[r2SCAN with HSE06 band edges] monoclinic ordered AgAlSe0.5S1.5 (space group C2), H(i) defect: ZPL position for electron capture by a center of charge 0 = 1.48 eV, Franck-Condon shift d_FC for capture of an electron by a center of charge 0 = 1.11 eV, mean energy of the phonons coupled to electron capture by a center of charge 0 = 29 meV, lower-bound Huang-Rhys factor for capture of an electron by the defect with charge 0 = 38.7, classical NMP barrier (e⁻ capture, initial charge state 0) = 0.03 eV
[r2SCAN with HSE06 band edges] pre-perovskite PbTiO3 (space group I4/m), Al on Ti's site (remark: further charges may be stable): ZPL position for electron capture by a center of charge 0 = 2.67 eV, Franck-Condon shift d_FC for capture of an electron by a center of charge 0 = 1.08 eV, mean energy of the phonons coupled to electron capture by a center of charge 0 = 40 meV, lower-bound Huang-Rhys factor for capture of an electron by the defect with charge 0 = 26.8, classical NMP barrier (e⁻ capture, initial charge state 0) = 0.59 eV, peak emission energy E_em for electron capture at charge 0 (if radiative) = 1.59 eV
[r2SCAN with HSE06 band edges] orthorhombic MoRb2O2F4 (space group Ama2), V(F) defect, site 8c at 0.07 0.38 0.74: zero-phonon line (ZPL) for hole capture at q = 0 = 4.17 eV
[r2SCAN with HSE06 band edges] Co3InSnS2 (space group R-3m), O on S's site: ZPL position for electron capture by a center of charge +1 = 0.43 eV, Franck-Condon shift d_FC for capture of an electron by a center of charge +1 = 0.19 eV, mean energy of the phonons coupled to electron capture by a center of charge +1 = 26 meV, lower-bound Huang-Rhys factor for capture of an electron by the defect with charge +1 = 7.5, classical NMP barrier (e⁻ capture, initial charge state +1) = 0.07 eV
[r2SCAN+rVV10 with HSE06 band edges] triclinic ordered GeSe0.875S0.125 (space group P-1), F(Se) defect, site 2i at 0.03 0.52 0.15: ZPL position for electron capture by a center of charge 0 = 0.78 eV, Franck-Condon shift d_FC for capture of an electron by a center of charge 0 = 0.17 eV, mean energy of the phonons coupled to electron capture by a center of charge 0 = 23 meV, lower-bound Huang-Rhys factor for capture of an electron by the defect with charge 0 = 7.5, classical NMP barrier (e⁻ capture, initial charge state 0) = 0.52 eV, peak emission energy E_em for electron capture at charge 0 (if radiative) = 0.60 eV
[r2SCAN+rVV10 with HSE06 band edges] TlBiS2 (space group R-3m), S vacancy (remark: further charges may be stable): zero-phonon line (ZPL) for hole capture at q = 0 = 0.44 eV, relaxation energy for hole capture in charge state 0 = 0.45 eV, average phonon energy ⟨ħω⟩ for hole trapping at a defect of charge 0 = 15 meV, S (Huang–Rhys, lower bound) for h⁺ capture at q = 0 = 30.4, classical barrier height E_b for nonradiative h⁺ capture at q = 0 = 0.00 eV
[r2SCAN with HSE06 band edges] ordered inverse spinel zinc orthostannate (space group P4_122), O(i) defect (remark: further charges may be stable): ZPL position for electron capture by a center of charge +1 = 2.17 eV, Franck-Condon shift d_FC for capture of an electron by a center of charge +1 = 0.64 eV, mean energy of the phonons coupled to electron capture by a center of charge +1 = 76 meV, lower-bound Huang-Rhys factor for capture of an electron by the defect with charge +1 = 8.4, classical NMP barrier (e⁻ capture, initial charge state +1) = 0.92 eV, peak emission energy E_em for electron capture at charge +1 (if radiative) = 1.53 eV
[r2SCAN+rVV10 with HSE06 band edges] triclinic C7H14ClN10NdO6 (space group P-1), V(H) defect, site 2i at 0.48 0.34 0.74 (remark: further charges may be stable): ZPL position for electron capture by a center of charge 0 = 3.28 eV, Franck-Condon shift d_FC for capture of an electron by a center of charge 0 = 0.58 eV, mean energy of the phonons coupled to electron capture by a center of charge 0 = 140 meV, classical NMP barrier (e⁻ capture, initial charge state 0) = 3.16 eV, peak emission energy E_em for electron capture at charge 0 (if radiative) = 2.70 eV, emission FWHM at 300 K for electron capture in charge state 0 = 0.67 eV
[r2SCAN with HSE06 band edges] rhombohedral barium titanate, Al(Ti) defect: ZPL position for electron capture by a center of charge 0 = 3.18 eV, Franck-Condon shift d_FC for capture of an electron by a center of charge 0 = 1.07 eV, mean energy of the phonons coupled to electron capture by a center of charge 0 = 53 meV, lower-bound Huang-Rhys factor for capture of an electron by the defect with charge 0 = 20.3, classical NMP barrier (e⁻ capture, initial charge state 0) = 1.04 eV, peak emission energy E_em for electron capture at charge 0 (if radiative) = 2.11 eV
[r2SCAN+rVV10 with HSE06 band edges] MgCd3Se4 (space group P-43m), Li on Mg's site (remark: further charges may be stable): ZPL position for electron capture by a center of charge 0 = 1.66 eV, Franck-Condon shift d_FC for capture of an electron by a center of charge 0 = 0.55 eV, mean energy of the phonons coupled to electron capture by a center of charge 0 = 20 meV, lower-bound Huang-Rhys factor for capture of an electron by the defect with charge 0 = 27.1, classical NMP barrier (e⁻ capture, initial charge state 0) = 0.56 eV, peak emission energy E_em for electron capture at charge 0 (if radiative) = 1.11 eV
[r2SCAN with HSE06 band edges] tetragonal ordered BeSe0.5S0.5 (space group I-42d), H(i) defect: ZPL position for electron capture by a center of charge 0 = 2.28 eV, Franck-Condon shift d_FC for capture of an electron by a center of charge 0 = 1.18 eV, mean energy of the phonons coupled to electron capture by a center of charge 0 = 40 meV, lower-bound Huang-Rhys factor for capture of an electron by the defect with charge 0 = 29.2, classical NMP barrier (e⁻ capture, initial charge state 0) = 0.26 eV, peak emission energy E_em for electron capture at charge 0 (if radiative) = 1.10 eV
[DFT-HSE06] bixbyite yttrium oxide, Ba(Y) defect, site 8a at 0 0 0 (remark: further charges may be stable): ZPL position for electron capture by a center of charge 0 = 4.87 eV, Franck-Condon shift d_FC for capture of an electron by a center of charge 0 = 1.37 eV, mean energy of the phonons coupled to electron capture by a center of charge 0 = 52 meV, lower-bound Huang-Rhys factor for capture of an electron by the defect with charge 0 = 26.2, classical NMP barrier (e⁻ capture, initial charge state 0) = 2.24 eV, peak emission energy E_em for electron capture at charge 0 (if radiative) = 3.50 eV
[r2SCAN with HSE06 band edges] triclinic lithium ditungstate (Li2W2O7) (space group P-1), Li(i) defect: zero-phonon line (ZPL) for hole capture at q = 0 = 4.10 eV, average phonon energy ⟨ħω⟩ for hole trapping at a defect of charge 0 = 81 meV, E_em (radiative h⁺ capture, initial charge 0) = 3.22 eV, emission FWHM at 300 K for hole capture in charge state 0 = 0.65 eV
[r2SCAN with HSE06 band edges] trigonal strontium calcium oxide (Sr2CaO3) (space group P-3m1), N(O) defect, site 2d at 1/3 2/3 0.85: zero-phonon line (ZPL) for hole capture at q = -1 = 2.54 eV, relaxation energy for hole capture in charge state -1 = 0.92 eV, average phonon energy ⟨ħω⟩ for hole trapping at a defect of charge -1 = 46 meV, S (Huang–Rhys, lower bound) for h⁺ capture at q = -1 = 20.0, classical barrier height E_b for nonradiative h⁺ capture at q = -1 = 0.71 eV, E_em (radiative h⁺ capture, initial charge -1) = 1.62 eV
[r2SCAN+rVV10 with HSE06 band edges] monoclinic palladium nitrate (Pd(NO3)2) (space group P2_1/c), C(O) defect, site 4e at 0.33 0.19 0.96: zero-phonon line (ZPL) for hole capture at q = -1 = 2.14 eV, relaxation energy for hole capture in charge state -1 = 0.44 eV, average phonon energy ⟨ħω⟩ for hole trapping at a defect of charge -1 = 71 meV, S (Huang–Rhys, lower bound) for h⁺ capture at q = -1 = 6.2, classical barrier height E_b for nonradiative h⁺ capture at q = -1 = 1.65 eV, E_em (radiative h⁺ capture, initial charge -1) = 1.70 eV
[r2SCAN with HSE06 band edges] BaGe2O5 (space group Cmce), interstitial Ba: zero-phonon line (ZPL) for hole capture at q = +1 = 2.37 eV, relaxation energy for hole capture in charge state +1 = 0.62 eV, E_em (radiative h⁺ capture, initial charge +1) = 1.76 eV, emission FWHM at 300 K for hole capture in charge state +1 = 0.59 eV
[r2SCAN with HSE06 band edges] double perovskite lanthanum zinc titanate, V(Zn) defect (remark: further charges may be stable): ZPL position for electron capture by a center of charge +2 = 3.72 eV
[r2SCAN with HSE06 band edges] monoclinic cesium oxalate (Cs2C2O4) (space group P2_1/c), F(O) defect, site 4e at 0.5 0.15 0.77 (remark: further charges may be stable): ZPL position for electron capture by a center of charge +1 = 3.28 eV, Franck-Condon shift d_FC for capture of an electron by a center of charge +1 = 1.98 eV, peak emission energy E_em for electron capture at charge +1 (if radiative) = 1.30 eV, emission FWHM at 300 K for electron capture in charge state +1 = 1.05 eV
[r2SCAN with HSE06 band edges] monoclinic strontium indium tantalum oxide (Sr2InTaO6) (space group C2/m), N(O) defect, site 8j at 0.04 0.26 0.3 (remark: further charges may be stable): ZPL position for electron capture by a center of charge 0 = 3.69 eV, Franck-Condon shift d_FC for capture of an electron by a center of charge 0 = 1.38 eV, mean energy of the phonons coupled to electron capture by a center of charge 0 = 49 meV, lower-bound Huang-Rhys factor for capture of an electron by the defect with charge 0 = 28.2, peak emission energy E_em for electron capture at charge 0 (if radiative) = 2.31 eV
[r2SCAN with HSE06 band edges] Mg3TeO6 (space group R-3), O vacancy, site 18f at 0.03 0.2 0.4 (remark: further charges may be stable): zero-phonon line (ZPL) for hole capture at q = 0 = 2.58 eV, relaxation energy for hole capture in charge state 0 = 1.22 eV, average phonon energy ⟨ħω⟩ for hole trapping at a defect of charge 0 = 54 meV, S (Huang–Rhys, lower bound) for h⁺ capture at q = 0 = 22.4, classical barrier height E_b for nonradiative h⁺ capture at q = 0 = 0.38 eV, E_em (radiative h⁺ capture, initial charge 0) = 1.37 eV
[r2SCAN with HSE06 band edges] monoclinic hafnium oxide, N(O) defect, site 4e at 0.43 0.17 0.66: ZPL position for electron capture by a center of charge 0 = 3.59 eV
[r2SCAN with HSE06 band edges] rhombohedral scandium indium oxide (ScInO3) (space group R-3), V(In) defect (remark: further charges may be stable): ZPL position for electron capture by a center of charge -2 = 2.97 eV, Franck-Condon shift d_FC for capture of an electron by a center of charge -2 = 1.25 eV, mean energy of the phonons coupled to electron capture by a center of charge -2 = 56 meV, lower-bound Huang-Rhys factor for capture of an electron by the defect with charge -2 = 22.1, classical NMP barrier (e⁻ capture, initial charge state -2) = 0.60 eV, peak emission energy E_em for electron capture at charge -2 (if radiative) = 1.73 eV
[r2SCAN with HSE06 band edges] β-gallium oxide, Au(Ga) defect, site 4i at 0.34 0 0.19: zero-phonon line (ZPL) for hole capture at q = 0 = 2.26 eV, relaxation energy for hole capture in charge state 0 = 0.98 eV, average phonon energy ⟨ħω⟩ for hole trapping at a defect of charge 0 = 46 meV, S (Huang–Rhys, lower bound) for h⁺ capture at q = 0 = 21.5, classical barrier height E_b for nonradiative h⁺ capture at q = 0 = 0.42 eV, E_em (radiative h⁺ capture, initial charge 0) = 1.28 eV
[r2SCAN with HSE06 band edges] CoSb2-type rhodium diphosphide, O(P) defect, site 4e at 0.34 0.62 0.13 (remark: further charges may be stable): zero-phonon line (ZPL) for hole capture at q = 0 = 0.53 eV, relaxation energy for hole capture in charge state 0 = 0.10 eV, average phonon energy ⟨ħω⟩ for hole trapping at a defect of charge 0 = 32 meV, S (Huang–Rhys, lower bound) for h⁺ capture at q = 0 = 3.2, classical barrier height E_b for nonradiative h⁺ capture at q = 0 = 0.44 eV, E_em (radiative h⁺ capture, initial charge 0) = 0.43 eV